Formula	Space group	Case	Functional	Result
MnIrGe	P-62m	-	r2SCAN + spin-orbit coupling	MAE/V -3.78 MJ/m³; spin part of the magnetisation 1.04 T
ThCr2Si2-type SrPd2Sb2 (101)	No. 139	terminated by a half-occupied layer of Sr over Pd	r²SCAN	γ_surf 0.72 J m-2